Within HSE06, orthorhombic La3YV4O16 (lanthanum yttrium vanadium oxide) (space group C222) is found to have a theoretical band gap with spin-orbit coupling of 4.56 eV. Within HSE06, tetragonal ThRuAsN (space group P4/nmm) is found to have a theoretical band gap with spin-orbit coupling of 0.00 eV. cubic Mg6Sb2N (space group Fm-3m) was studied in r2SCAN, where its theoretical band gap with spin-orbit coupling equals 0.00 eV. Within r2SCAN, triclinic Mg-Ir-Sn compound Mg4IrSn (space group P-1) is found to have a theoretical band gap with spin-orbit coupling of 0.00 eV. A disordered solid solution of ZnSnAs0.208Sb1.792 (space group I-42d) was studied in HSE06, where its theoretical band gap with spin-orbit coupling equals 0.31 eV and its theoretical gap bowing equals 0.87 eV. rhombohedral Ni-Ru-Pt-Al compound NiRu2PtAl4 (space group R-3m) was studied in r2SCAN, where its theoretical band gap with spin-orbit coupling equals 0.00 eV. Within r²SCAN+rVV10, tetragonal BaRhBiAs (barium rhodium bismuth arsenide) (space group P4/nmm) is found to have a theoretical band gap with spin-orbit coupling of 0.00 eV. Within r2SCAN, orthorhombic Ag-Au-Zn compound Ag5AuZn2 (space group Pbam) is found to have a theoretical band gap with spin-orbit coupling of 0.00 eV. Within r2SCAN, trigonal PtB (platinum boride) (space group P-3m1) is found to have a theoretical band gap with spin-orbit coupling of 0.00 eV. orthorhombic Y-Sc-Au compound YSc2Au (space group Cmcm) was studied in r2SCAN, where its theoretical band gap with spin-orbit coupling equals 0.00 eV. Within HSE06, triclinic Gd16VSi7O40 (space group P1) is found to have a theoretical band gap with spin-orbit coupling of 3.06 eV. monoclinic La3Y2NpN6 (lanthanum yttrium neptunium nitride) (space group C2/m) was studied in r2SCAN, where its theoretical band gap with spin-orbit coupling equals 0.00 eV.